First-principles data

Compound	Space group	Case	Method	Remark	Result
SiC₂N₄	Pn3̄m	Au_Si center, site fraction 1/8	vdW-DF-C09	-	total magnetization of the cell 3 Bohr magnetons; largest atomic spin magnetic moment 0.715 Bohr magnetons
LiCoPO₄	C2/c	Li_P× center, supercell size: 42 atoms	WC	-	total magnetization of the cell 21.98 Bohr magnetons; largest atomic spin magnetic moment 2.803 Bohr magnetons
Cs₃CoCl₅	I4/mcm	Br_Cl center (next to 1 Co), site fraction 1/20	PBEsol	-	total magnetization of the cell 12 Bohr magnetons; largest atomic spin magnetic moment 2.363 Bohr magnetons
GaS	R3̄m	Ru_Ga center, site fraction 1/14	r2SCAN+D3(BJ)-ATM	-	total magnetization of the cell 1 Bohr magnetons; largest atomic spin magnetic moment 0.587 Bohr magnetons
Te4O9	R-3	I substituting for Te (6-fold site), 1 in 8	r2SCAN+D3(BJ)	-	total magnetization of the cell 0.999 Bohr magnetons; largest atomic spin magnetic moment 0.145 Bohr magnetons
TaV3Te8	P-6m2	Se substituting for Te (site 4 of 4), 1 in 24	HISS	doubtful: the cells may be in different spin or electronic states, so their differences needn't come from the stated change	total magnetization of the cell 12.25 Bohr magnetons; largest atomic spin magnetic moment 1.969 Bohr magnetons
LiAc₂FeO₆	Fm3̄m	Fe_Li× center, supercell size: 40 atoms	PBEsol	not the ground state	total magnetization of the cell 15 Bohr magnetons; largest atomic spin magnetic moment 3.259 Bohr magnetons
Ca₄BiTe₂Br	I4/mmm	Sb_Te center, site fraction 1/10	LDA	doubtful	total magnetization of the cell 0.000 Bohr magnetons; largest atomic spin magnetic moment 0.000 Bohr magnetons
4Hb-TaS₂	P6₃/mmc	Ni_Ta center (site 1 of 2), 8.33% Ni substitution	r2SCAN+rVV10	doubtful	total magnetization of the cell 5.407 Bohr magnetons
CrRh₂Ni₅	Pbam	Va_Ni× center (site 3 of 3), supercell size: 32 atoms	BEEF-vdW	doubtful: the cells may be in different spin or electronic states, so their differences needn't come from the stated change	total magnetization of the cell 1.424 Bohr magnetons
B-Nb₂O₅	C2/c	Zr_Nb center, site fraction 1/8	mBEEF	-	total magnetization of the cell 0.999 Bohr magnetons; largest atomic spin magnetic moment 0.641 Bohr magnetons
Y₂LuAlO₆	R3̄	Va_Y× center, supercell size: 30 atoms	PBEsol+SOC	doubtful: the moment doesn't fit the electron count, so bands are partly filled on this k-mesh	total magnetization of the cell 2.345 Bohr magnetons; largest atomic spin magnetic moment 0.445 Bohr magnetons; maximum absolute site-resolved orbital moment m_orb 0.056 Bohr magnetons
Sc₄Al₃N₇	R3m	C_N center (site 2 of 7), 14.3% C substitution	AM05	doubtful	total magnetization of the cell 0.074 Bohr magnetons; largest atomic spin magnetic moment 0.031 Bohr magnetons
Mn₂N	P3̄1m	O_N center (site 1 of 2), site fraction 1/9	HSE06	-	total magnetization of the cell 58.74 Bohr magnetons; largest atomic spin magnetic moment 3.576 Bohr magnetons
SrCu₂SiS₄	I4̄2m	In_Si center, site fraction 1/4	SOGGA	doubtful: the moment doesn't fit the electron count, so bands are partly filled on this k-mesh	total magnetization of the cell 0.847 Bohr magnetons; largest atomic spin magnetic moment 0.055 Bohr magnetons
NbCo₂Te₃	P2₁/m	Va_Co× center (9-fold site), supercell size: 24 atoms	HISS	-	total magnetization of the cell 9.736 Bohr magnetons; largest atomic spin magnetic moment 1.972 Bohr magnetons
SrCu₄Sn	F4̄3m	Mn_Cu center, site fraction 1/16	r²SCAN	doubtful: the moment doesn't fit the electron count, so bands are partly filled on this k-mesh	total magnetization of the cell 4.222 Bohr magnetons; largest atomic spin magnetic moment 3.877 Bohr magnetons
CsPdCl₃	Ibam	Cu_Pd center, site fraction 1/8	PBEsol	-	total magnetization of the cell 1 Bohr magnetons; largest atomic spin magnetic moment 0.481 Bohr magnetons
GaAl₆P₄As₃	R3m	Va_As× center (site 2 of 3), supercell size: 42 atoms	r²SCAN	doubtful	total magnetization of the cell 1 Bohr magnetons
SrAuAs	P63/mmc	Ge substituting for As, 1 in 8	r2SCAN+rVV10	doubtful	total magnetization of the cell 0.283 Bohr magnetons; largest atomic spin magnetic moment 0.025 Bohr magnetons
KNa₂SbCl₆	R3	Clᵢ× center, supercell size: 30 atoms	r²SCAN	doubtful: the moment doesn't fit the electron count, so bands are partly filled on this k-mesh	total magnetization of the cell 0.501 Bohr magnetons; largest atomic spin magnetic moment 0.102 Bohr magnetons
wolframite-type InNbO₄	-	La_Nb center, site fraction 1/4	PBEsol	-	total magnetization of the cell 2 Bohr magnetons; largest atomic spin magnetic moment 0.344 Bohr magnetons
MgCr3VS8	R3m	Ti substituting for Cr, 1 in 6	r²SCAN	-	total magnetization of the cell 16 Bohr magnetons; largest atomic spin magnetic moment 2.970 Bohr magnetons
Y₃In₃ZrTe₈	R3̄m	Zr_In× center, supercell size: 30 atoms	r²SCAN	doubtful: the moment doesn't fit the electron count, so bands are partly filled on this k-mesh	total magnetization of the cell 2.767 Bohr magnetons; largest atomic spin magnetic moment 1.301 Bohr magnetons
stannite Cu2ZnSiTe4	I-42m	Sn substituting for Zn, 1 in 4	HSE06	doubtful	total magnetization of the cell 0.000 Bohr magnetons
B2 RhAl	-	Ru_Al center, 6.25% Ru substitution	HSE06	doubtful	total magnetization of the cell 2.703 Bohr magnetons; largest atomic spin magnetic moment 1.551 Bohr magnetons
Sc₄GeO₈	C2/m	Va_Sc× center (4-fold site), supercell size: 26 atoms	PBEsol	doubtful	total magnetization of the cell 1 Bohr magnetons; largest atomic spin magnetic moment 0.778 Bohr magnetons
KBr3	R-3m	neutral Br vacancy (4-fold site), 32-atom cell	TM	-	total magnetization of the cell 1 Bohr magnetons; largest atomic spin magnetic moment 0.340 Bohr magnetons
Si	P222₁	Hᵢ× center, supercell size: 72 atoms	BEEF-vdW	-	total magnetization of the cell 1 Bohr magnetons; largest atomic spin magnetic moment 0.120 Bohr magnetons
CoAuAgSn₂	P3m1	Va_Co× center, supercell size: 30 atoms	HSE06	doubtful	total magnetization of the cell 6.418 Bohr magnetons
alpha-V2O5	Pmmn	Au substituting for V, 1 in 8	PBEsol+U	-	total magnetization of the cell 2 Bohr magnetons; largest atomic spin magnetic moment 1.105 Bohr magnetons
Mg3Zn3S4Se2	P3m1	Ga substituting for Zn (site 2 of 3), 1 in 12	PBEsol	doubtful: the moment doesn't fit the electron count, so bands are partly filled on this k-mesh	total magnetization of the cell 0.758 Bohr magnetons; largest atomic spin magnetic moment 0.169 Bohr magnetons